Calculations on cubic BaSnO3 (Pm-3m, cubic) with G0W0 from r²SCAN (with r²SCAN's spin-orbit coupling added) yield a computed direct QP gap minus fundamental QP gap (G_0W_0, SOC included) of 0.41 eV.